[MS-B86bl] Ir2ZnGa [I4/mmm]: unit cell volume (8 atoms) = 108.3 Å³, volume per atom = 13.54 Å³
[SevenNet-l3i5 (machine-learned potential)] ZnCdS2 [No. 6]: unit cell volume = 368.9 Å³, number of formula units Z = 4
[LDA] hexagonal iron germanide: unit cell volume (6 atoms) = 80.22 Å³, volume per atom = 13.37 Å³
[r2SCAN] Heusler Co2FeGe [No. 225]: cell volume = 185.4 Å³, number of atoms in the cell = 16
[r2SCAN] Cs4(OH)I3 [No. 99]: volume of the conventional unit cell = 377.1 Å³, number of atoms in the cell = 9
[PBEsol] PdNi2AuIn6 [No. 6]: unit cell volume = 190.4 Å³, number of formula units Z = 1
[MACE-MPA-0+D3(BJ) (machine-learned potential)] β-bismuth monoiodide: conventional cell volume (16 atoms) = 635.2 Å³, volume per atom = 39.70 Å³
[rev-vdW-DF2] HgCl [I4/mmm]: unit cell volume (8 atoms) = 220.5 Å³, volume per atom = 27.57 Å³
[r2SCAN] lanthanum tantalate (LaTaO4) [No. 13]: cell volume V (12 atoms) = 165.8 Å³
[r2SCAN] MnFe2Co [No. 139] (remark: doubtful: it relaxed to a cell whose proportions differ from the given one's by over 8%): cell volume V = 98.03 Å³, number of formula units Z = 2, volume per atom = 12.25 Å³
[MS1] NbV3 [No. 129]: cell volume V = 116.0 Å³, number of atoms in the cell = 8, volume per atom = 14.50 Å³
[PET-OMAD-S (machine-learned potential)] FeB-type TiSi [Pnma]: unit-cell volume (Z = 4) = 116.0 Å³, volume per atom = 14.51 Å³
[RPBE] LTB (Li2B4O7) [No. 110] (remark: it relaxed far from the starting structure): unit cell volume (Z = 8) = 1052 Å³, volume per atom = 10.12 Å³
[r2SCAN+rVV10] Re2Se3Te [P3m1]: conventional cell volume = 131.8 Å³, number of atoms in the cell = 6, volume per atom = 21.96 Å³
[PBE] NaLiNb2O6 [R3]: unit cell volume (hexagonal axes) = 352.8 Å³, number of formula units Z = 3
[r2SCAN] titanium dioxide (TiO2) [No. 62]: volume of the conventional unit cell (Z = 4) = 198.1 Å³, volume per atom = 16.51 Å³
[r2SCAN] Pd4CuSb2 [No. 123]: unit cell volume = 121.5 Å³, number of atoms in the cell = 7, volume per atom = 17.36 Å³
[PBEsol] BeHg4S5 [No. 156]: unit cell volume (20 atoms) = 462.0 Å³
[PBEsol] MoPt4 [No. 87]: volume of the unit cell = 149.4 Å³, number of atoms in the cell = 10, volume per atom = 14.94 Å³
[r2SCAN] Y5Ir4In [No. 123]: unit-cell volume = 213.7 Å³, number of atoms in the cell = 10
[SevenNet-l3i5 (machine-learned potential)] Cu2AlGaO4 [P-3m1]: unit cell volume = 86.17 Å³, number of formula units Z = 1
[WC] Hg3Zn3SeTe5 [P3m1]: unit cell volume = 359.3 Å³, number of atoms in the cell = 12
[PBEsol] LiAgP2 [C2/m]: unit cell volume = 145.8 Å³, number of formula units Z = 2
[r2SCAN] Ba3InGe [No. 69]: volume of the conventional unit cell (40 atoms) = 1573 Å³